[r²SCAN, with independent particles] TaWB2 (Pmc21, No. 26): thin-film extinction coefficient (k) at λ = 193 nm = 2.20, refractive index n of the film at 193 nm = 2.20, thickness giving an optical density (OD) of 3 at a wavelength of 193 nm = 47 nm
[r²SCAN with the gap of HSE06, with independent particles] Tl2AgICl2 (Cmmm): thin-film extinction coefficient (k) at λ = 193 nm = 1.51, refractive index n of the film at 193 nm = 1.79
[r²SCAN with the gap of HSE06, with independent particles] β-manganese orthogermanate: thin-film extinction coefficient (k) at λ = 193 nm = 0.58, refractive index n of the film at 193 nm = 2.11
[r²SCAN+rVV10 with the gap of HSE06, with independent particles] ordered In0.75Al0.25Sb (P-43m, No. 215): thin-film extinction coefficient (k) at λ = 193 nm = 2.28, refractive index n of the film at 193 nm = 0.84